r2SCAN run on cubic Ga₇AlP₈ (space group F-43m, no. 216) finished: mean longitudinal optical phonon energy = 50 meV
r2SCAN run on LaZn3P3 (space group P63/m) finished: mean longitudinal optical phonon energy = 28 meV
r2SCAN+rVV10 and r2SCAN run on SrBi2Te4 (space group R-3m) finished: mean longitudinal optical phonon energy = 15 meV
r2SCAN+rVV10 and r2SCAN run on hexagonal Te₂Se (space group P6₃mc, no. 186) finished: mean longitudinal optical phonon energy = 18 meV
r2SCAN run on Tb2O2S (space group P-3m1) finished: mean longitudinal optical phonon energy = 57 meV
r2SCAN+rVV10 and r2SCAN run on rhombohedral BN finished: mean longitudinal optical phonon energy = 178 meV